Calculated properties

## La3Pd2PtSn3 (P-62m)
DFT (r2SCAN) results
elastic stiffness C11: 143 GPa
elastic stiffness C12: 53.3 GPa
elastic stiffness C13: 72.6 GPa
elastic stiffness C33: 153 GPa
elastic stiffness C44: 49.0 GPa

## C$_{12}$H$_8$O$_{10}$P$_2$W$_2$ (P$\bar{1}$, #2)
r²SCAN+rVV10 results
elastic stiffness C24: 0.5 GPa
elastic stiffness C25: -1.0 GPa
elastic stiffness C26: -3.8 GPa
elastic stiffness C34: 1.5 GPa
elastic stiffness C35: -2.6 GPa
elastic stiffness C36: -1.5 GPa

## ordered Ba$_{0.5}$Sr$_{0.5}$Si$_2$O$_2$N$_2$ (P1, #1)
DFT (r2SCAN) results
elastic stiffness C24: 20.5 GPa
elastic stiffness C25: 26.7 GPa
elastic stiffness C26: -2.7 GPa
elastic stiffness C34: 10.3 GPa
elastic stiffness C35: 10.7 GPa
elastic stiffness C36: 24.0 GPa

## YNi2Al2 (I4/mmm)
DFT (r2SCAN) results
elastic stiffness C11: 151 GPa
elastic stiffness C12: 100 GPa
elastic stiffness C13: 101 GPa
elastic stiffness C33: 158 GPa
elastic stiffness C44: 58.7 GPa
elastic stiffness C66: 42.8 GPa